crystal; method; S_vib at 50 K [J/(mol K)]; S_vib at 100 K [J/(mol K)]; S_vib at 200 K [J/(mol K)]; S_vib at 298 K [J/(mol K)]; S_vib at 600 K [J/(mol K)]; S_vib at 1000 K [J/(mol K)]; expt.
spinel MgFe₂O₄; r2SCAN+U; 3.5; 19.6; 67.9; 114.8; 219.8; 304.5; standard entropy = 123.9 J/(mol K) (298 K)